DFT results

At the DFT (PBEsol) level, In3Ni6RbSb2 (#164) shows a cell volume V of 450.0 Å³ and a number of atoms in the cell of 24. According to DFT (PBEsol), Co2GeLaN (#63) has a unit-cell volume of 281.8 Å³, a number of atoms in the cell of 20 and a volume per atom of 14.09 Å³. According to r2SCAN meta-GGA, Mo2SiO5 (R-3c) has a volume of the conventional unit cell (hexagonal axes) of 1140 Å³ and a number of atoms in the cell of 96. According to r2SCAN meta-GGA, D03 Cu3Al (Fm-3m) has a volume of the unit cell of 194.3 Å³ and a number of formula units Z of 4.